Calculated properties

compound, symmetry, method, result
Pm-3m LaAlO3(110) on F-43m GaSb(110), -, r2SCAN+rVV10, interfacial work of separation 0.57 J/m2; closest atomic contact across the interface 1.93 Å; interface dipole Δ -0.82 eV
NaBr2F8, I422, r2SCAN, calculated band gap 0.00 eV
Y6C2NTe3, C2/m, r2SCAN, plasma energy ħω_p 2.62 eV; square root of the mean-square Fermi velocity 4.67 ×10⁵ m/s; ρ0λ product 35.4 ×10⁻¹⁶ Ω m²; minimum plasma frequency 1.68 eV; maximum Drude plasma frequency 3.02 eV; product of bulk resistivity and mean free path (ρ0λ) along the optimal axis 28.0 ×10⁻¹⁶ Ω m²
Hf6Si2B, P-62m, r2SCAN, imaginary part of the interband dielectric function at 3 eV 9.1; imaginary part of the interband dielectric function at 5 eV 8.4